PBE gives Si3B2N6 [P31m] a total spin moment of 0.00 μB/formula unit.